First-principles data

## Pt$_2$ZrSi$_2$ (I4/mmm)
PBEsol results
unit cell volume (Z = 2): 157.9 Å³
volume per atom: 15.79 Å³

## LuNaTe$_2$ (P6$_3$/mmc)
LDA results
unit cell volume (Z = 2): 233.1 Å³

## SnAuNi (I4/mmm)
MACE-MPA-0 (machine-learned potential) results
unit cell volume: 213.6 Å³
number of atoms in the cell: 12

## WTaO$_4$ (Pmmm)
r2SCAN results
unit cell volume (Z = 2): 137.4 Å³

## Cd$_2$Hg$_2$S$_2$TeSe (P1)
r2SCAN results
unit cell volume: 694.8 Å³
number of formula units Z: 3

## zinc-blende SiGe
LDA results
unit cell volume: 168.8 Å³
number of formula units Z: 4

## Mg2ZrCu (P4/mmm)
PBEsol results
unit cell volume: 73.21 Å³
number of atoms in the cell: 4
volume per atom: 18.30 Å³

## OsNa$_2$F$_7$ (P$\bar{1}$)
r2SCAN results
unit cell volume (Z = 3): 463.8 Å³

## MgGeN$_2$ (P3m1)
r2SCAN results
unit cell volume: 47.97 Å³
number of atoms in the cell: 4

## WO$_2$ (P2$_1$/c)
LDA results
unit cell volume: 116.4 Å³
number of atoms in the cell: 12
volume per atom: 9.698 Å³

## Pb$_4$CaBa (Pnma)
r²SCAN+SOC results
unit cell volume: 811.9 Å³
number of atoms in the cell: 24
volume per atom: 33.83 Å³

## SnHg$_2$Th (P4/mmm)
r2SCAN results
unit cell volume: 103.8 Å³
number of atoms in the cell: 4
volume per atom: 25.95 Å³